Simulation summary

At the PBEsol level, cubic CuS2 [Pa-3, cubic] shows a density of states N(E) averaged over approximately EF ± 0.4 eV of 0.471 states/eV per atom.
At the PET-OMAD-S (machine-learned potential) level, cubic Ta3V [Fm-3m, cubic] shows a S-wave velocity of the polycrystalline material of 1.246 km/s and a θD^el of 165.4 K.
At the r²SCAN level, orthorhombic NaLiBa2H6 [Pmmn, orthorhombic] shows a crystal density of 2.98 g/cm³, a decomposition energy (negative if stable) of 80 meV/atom and a cohesive energy Ec of 2.56 eV per atom.
According to r²SCAN, orthorhombic MgS2 [Pnnm, orthorhombic] has an E_form of -1.07 eV per atom.
At the r2SCAN+rVV10 level, monoclinic LiBeSnF7 [P21/c, monoclinic] shows a calculated min. direct gap of 6.06 eV.
At the HSE06 level, BaMgNH [P4/nmm] shows a calculated band gap of 2.87 eV.
At the r²SCAN level, orthorhombic GdBO3 [Pnma, orthorhombic] shows a calculated band gap of 4.35 eV.
At the a fit to the RPA's screening (on r2SCAN's bands) level, tetragonal CdInAlTe4 [I-4, tetragonal] shows a range-separation parameter of the model dielectric function of 1.14 Å⁻¹.